Simulation summary

When YRhWO6 [P21] is calculated with r²SCAN, the cell volume V is 221.0 Å³ and the number of formula units Z is 2.
We ran r²SCAN on PdB [Pnma] (remark: doubtful: it relaxed to a cell whose proportions differ from the given one's by over 8%) and found that its cell volume V (8 atoms) is 85.61 Å³ and its volume per atom is 10.70 Å³.
We ran r²SCAN on LiSrBi [Pnma] and found that its cell volume V (12 atoms) is 348.4 Å³.
When molybdenum hemicarbide (Mo2C) [P-3m1] is calculated with rev-vdW-DF2, the cell volume V is 37.42 Å³ and the number of atoms in the cell is 3.
We ran PET-OMat-S (machine-learned potential) on NbWCo10Pt2Al2 [Imm2] and found that its cell volume V (Z = 2) is 394.4 Å³ and its volume per atom is 12.33 Å³.
When C7H6IN3O4S2 [P1] is calculated with r²SCAN+D3(BJ)-ATM, the cell volume V (23 atoms) is 272.1 Å³.
We ran r²SCAN on Ca2AgTaO6 [P21/m] and found that its cell volume V (20 atoms) is 257.6 Å³.
When Ra2Sr2Ag2PbBi2Te6 [R-3m] is calculated with r²SCAN+rVV10, the cell volume V (hexagonal axes, 45 atoms) is 1670 Å³ and the volume per atom is 37.10 Å³.
When Ti3Ag2Al [P4/mmm] is calculated with MACE-MPA-0 (machine-learned potential), the cell volume V is 101.2 Å³ and the number of formula units Z is 1.
When CaMo2O4 [Fd-3m] is calculated with r²SCAN+U, the cell volume V is 763.8 Å³ and the number of atoms in the cell is 56.
We ran r²SCAN on wurtzite-derived Mg2SbN3 and found that its cell volume V is 323.8 Å³ and its number of atoms in the cell is 24.
When cubic perovskite lanthanum aluminium oxide is calculated with optB88-vdW, the cell volume V is 55.34 Å³ and the number of formula units Z is 1.
When dipotassium hexabromoplatinate (K2PtBr6) [P21/c] is calculated with r²SCAN+rVV10, the cell volume V (Z = 2) is 530.8 Å³ and the volume per atom is 29.49 Å³.
When Ni4Be3H [I-4m2] is calculated with r²SCAN, the cell volume V (16 atoms) is 131.2 Å³ and the volume per atom is 8.200 Å³.
We ran r²SCAN on HfTi5C3 [C2/m] and found that its cell volume V (36 atoms) is 493.2 Å³ and its volume per atom is 13.70 Å³.
We ran PET-MAD-S 1.6+D3(BJ) (machine-learned potential) on alpha-caesium chloride and found that its cell volume V (2 atoms) is 69.36 Å³ and its volume per atom is 34.68 Å³.
When Ga(NH2)F2 [Cc] is calculated with r²SCAN, the cell volume V is 214.1 Å³ and the number of atoms in the cell is 24.
We ran GGA-PBEsol on BaIn2P2 [C2/m] and found that its cell volume V is 272.5 Å³ and its number of formula units Z is 2.
We ran LDA on 4H-metallic silver and found that its cell volume V (4 atoms) is 64.14 Å³ and its volume per atom is 16.03 Å³.
When Sn3PbS8 [P422] is calculated with GGA-PBEsol, the cell volume V (12 atoms) is 264.1 Å³.
When Ag2Bi2O3 [P21/c] is calculated with r²SCAN+rVV10, the cell volume V (Z = 8) is 981.7 Å³.
We ran r²SCAN+U on Ra2LaWO6 [R-3m] and found that its cell volume V (hexagonal axes) is 498.0 Å³ and its number of atoms in the cell is 30.
When GeMoP2F4 [Amm2] is calculated with PET-MAD-S 1.6+D3(BJ) (machine-learned potential), the cell volume V is 332.0 Å³ and the number of atoms in the cell is 16.
We ran LDA on ZnAg3 [Pm-3m] and found that its cell volume V is 61.71 Å³, its number of formula units Z is 1 and its volume per atom is 15.43 Å³.